Computed values

r²SCAN predicts that tetragonal intermetallic Pd₂Ag₂Zn [I4/mmm, no. 139] has a volume of the unit cell (Z = 2) of 154.7 Å³.
MACE-MPA-0 (machine-learned potential) gives orthorhombic GaAl₂PAs₂ [Imm2, no. 44] a volume of the unit cell (Z = 2) of 270.4 Å³.
GGA-PBE gives monoclinic cobalt silver phosphide CoAgP₄ [P2₁/c, no. 14] a volume of the unit cell of 182.7 Å³ and a number of formula units Z of 2.
GGA-PBE gives tetragonal ordered Cs₀.₈Rb₀.₂Au [P4/m, no. 83] a volume of the unit cell of 407.4 Å³ and a number of atoms in the cell of 10.
r²SCAN+U gives monoclinic cesium copper vanadium oxide Cs₂CuV₂O₈ [P2₁, no. 4] a volume of the unit cell of 493.5 Å³, a number of formula units Z of 2 and a volume per atom of 18.98 Å³.
PET-OMat-S (machine-learned potential) predicts that orthorhombic hafnium zirconium molybdenum oxide Hf₂ZrMoO₈ [Amm2, no. 38] has a volume of the unit cell of 264.9 Å³, a number of formula units Z of 2 and a volume per atom of 11.04 Å³.
GGA-PBEsol gives Mg2Zn2STe3 [Pmm2] a volume of the unit cell of 223.1 Å³ and a number of formula units Z of 1.
GGA-PBEsol predicts that tetragonal intermetallic SrPb₅Sn₂ [I4/mmm, no. 139] has a volume of the unit cell (16 atoms) of 471.0 Å³ and a volume per atom of 29.44 Å³.
r²SCAN+rVV10 predicts that monoclinic SnSTe [C2/m, no. 12] has a volume of the unit cell (12 atoms) of 345.6 Å³.
MACE-MPA-0 (machine-learned potential) gives stannite CNTS a volume of the unit cell (16 atoms) of 307.2 Å³ and a volume per atom of 19.20 Å³.
r²SCAN+rVV10 predicts that tetragonal potassium silver barium telluride KAgBa₃Te₃ [P4/mmm, no. 123] has a volume of the unit cell of 339.7 Å³ and a number of formula units Z of 1.
HSE gives chalcopyrite CGSe [I4̄2d, no. 122] a volume of the unit cell (Z = 4) of 354.6 Å³.
PET-OMat-S (machine-learned potential) gives tetragonal ordered Zn₀.₅Cd₀.₅Se [P4̄m2, no. 115] a volume of the unit cell (8 atoms) of 213.0 Å³.
GGA-PBEsol gives rhombohedral TiSi₅C₆ [R3, no. 146] a volume of the unit cell (hexagonal axes, 36 atoms) of 386.5 Å³.
PET-OMAD-S (machine-learned potential) predicts that tetragonal rubidium copper sulfide RbCu₄S₃ [P4/mmm, no. 123] has a volume of the unit cell (Z = 1) of 138.7 Å³.
PET-OMAD-S (machine-learned potential) gives monoclinic ordered Hf₀.₅Ti₀.₅O₂ [P2₁/m, no. 11] a volume of the unit cell (12 atoms) of 220.2 Å³ and a volume per atom of 18.35 Å³.
EAM (force field) gives tetragonal intermetallic CoPt₃Fe₁₂ [P4/mmm, no. 123] (remark: doubtful: it relaxed to a cell whose proportions differ from the given one's by over 8%) a volume of the unit cell (16 atoms) of 184.7 Å³.
PET-OMat-S (machine-learned potential) predicts that tetragonal intermetallic W₂Mo [I4/mmm, no. 139] has a volume of the unit cell of 96.25 Å³, a number of atoms in the cell of 6 and a volume per atom of 16.04 Å³.
r²SCAN predicts that L12 Pt3In [Pm-3m] has a volume of the unit cell of 64.68 Å³ and a number of formula units Z of 1.
rMS-RPBEl predicts that tetragonal SnCd₂S₂Te [I4/mmm, no. 139] has a volume of the unit cell of 299.5 Å³ and a number of atoms in the cell of 12.
MACE-MPA-0 (machine-learned potential) predicts that InGa3PSb3 [Pm] has a volume of the unit cell of 232.2 Å³, a number of formula units Z of 1 and a volume per atom of 29.02 Å³.
r²SCAN+rVV10 predicts that C15H16N4O2 [P-1] has a volume of the unit cell of 643.1 Å³ and a number of formula units Z of 2.
rev-vdW-DF2 gives CdSnS2 [P4mm] a volume of the unit cell of 96.87 Å³ and a number of formula units Z of 1.
MACE-MPA-0 (machine-learned potential) predicts that monoclinic intermetallic Ca₂Sn₃Al [Cm, no. 8] has a volume of the unit cell (12 atoms) of 329.8 Å³.